[HSE06] zinc-blende gallium(III) phosphide, substitutional Se impurity at the P site (remark: shallow levels aren't counted): only stable charge = 1 e